DFT results

r²SCAN run on ScZrCu2 (space group P4mm, tetragonal) finished: enthalpy of formation = -0.12 eV per atom